## tetragonal ZnGeAs2(110)/tetragonal Ga2AsP(112) [zincblende (110)] stack, lattice match 2
r2SCAN+rVV10 with dielectric-dependent hybrid r2SCAN band edges results
remark: not checked against measurements
valence band offset (ZnGeAs2 relative to Ga2AsP): 0.32 eV
conduction band offset (ZnGeAs2 relative to Ga2AsP): -0.55 eV

## tetragonal SrWO4(001)/pyrochlore La2Sn2O7(100) stack
r2SCAN+rVV10 with HSE06 band edges results
valence band offset (SrWO4 relative to La2Sn2O7): 0.765 eV
conduction band offset (SrWO4 relative to La2Sn2O7): 2.27 eV

## P4/nmm BaZrN2(001) on F-43m AlSb(110)
r2SCAN+rVV10 with HSE06 band edges results
valence band offset (BaZrN2 relative to AlSb): 0.662 eV
conduction band offset (BaZrN2 relative to AlSb): 1.09 eV

## rhombohedral ZnSnF6(11-20)/zircon-type HfSiO4(110) stack
r2SCAN+rVV10 with HSE06 band edges results
valence band offset (ZnSnF6 relative to HfSiO4): -1.68 eV
conduction band offset (ZnSnF6 relative to HfSiO4): -2.64 eV

## rhombohedral CaPtF6(10-11)/orthorhombic GeAsSe(001) stack
r2SCAN+rVV10 with HSE06 band edges results
valence band offset (CaPtF6 relative to GeAsSe): -2.04 eV
conduction band offset (CaPtF6 relative to GeAsSe): 0.330 eV

## triclinic HfZrO4(001) [baddeleyite (001)]/rhombohedral BaSiF6(10-10) stack
r2SCAN+rVV10 with HSE06 band edges results
valence band offset (HfZrO4 relative to BaSiF6): 3.02 eV
conduction band offset (HfZrO4 relative to BaSiF6): -1.93 eV

## I-42d CuInSe2(103) on I-42d AgGaSe2(103), fit 2
HSE06 results
remark: not checked against measurements
valence band offset (CuInSe2 relative to AgGaSe2): 0.35 eV
conduction band offset (CuInSe2 relative to AgGaSe2): -0.31 eV

## zinc-blende AlSb(110)/cubic InAs(110) stack
r2SCAN+rVV10 with HSE06 band edges results
valence band offset (AlSb relative to InAs): 0.19 eV
experimental value: the interface of InAs with AlSb: valence band offset 0.11 eV (AlSb's edge is the higher, 300 K)

## tetragonal CdSnAs2(110)/zinc-blende ZnTe(110) stack
r2SCAN+rVV10 results
remark: not checked against measurements
valence band offset (CdSnAs2 relative to ZnTe): 0.05 eV
conduction band offset (CdSnAs2 relative to ZnTe): -1.53 eV

## tetragonal Li2CN2(100)/trigonal SrGeTeO6(11-22) stack
r2SCAN+rVV10 with HSE06 band edges results
valence band offset (Li2CN2 relative to SrGeTeO6): 2.93 eV
conduction band offset (Li2CN2 relative to SrGeTeO6): 2.60 eV

## cubic SrF2(111)/cubic PbS(100) stack, lattice match 2
r2SCAN+rVV10 with HSE06 band edges results
valence band offset (SrF2 relative to PbS): -5.16 eV
conduction band offset (SrF2 relative to PbS): 3.47 eV

## cubic BaSnO3(100)/tetragonal Ba3In2O6(001) stack
r2SCAN+rVV10 with HSE06 band edges results
valence band offset (BaSnO3 relative to Ba3In2O6): -0.826 eV
conduction band offset (BaSnO3 relative to Ba3In2O6): -0.358 eV

## tetragonal ZnSnAs2(110)/tetragonal CuInSe2(110) stack
HSE06 results
remark: not checked against measurements
valence band offset (ZnSnAs2 relative to CuInSe2): 0.30 eV
conduction band offset (ZnSnAs2 relative to CuInSe2): 0.22 eV

## rhombohedral BaGeF6(10-10)/layered antiperovskite Na4OI2(001) stack
r2SCAN+rVV10 with HSE06 band edges results
valence band offset (BaGeF6 relative to Na4OI2): -5.37 eV
conduction band offset (BaGeF6 relative to Na4OI2): -0.54 eV

## Cmme Pb2OClF(010) on Fd-3m Ge(110), fit 3
r2SCAN+rVV10 with HSE06 band edges results
valence band offset (Pb2OClF relative to Ge): -2.26 eV
conduction band offset (Pb2OClF relative to Ge): 0.402 eV

## tetragonal PrOI(001)/cubic SrO(100) stack
r2SCAN+rVV10 with HSE06 band edges results
remark: 4f levels left out
valence band offset (PrOI relative to SrO): -1.94 eV
conduction band offset (PrOI relative to SrO): -2.39 eV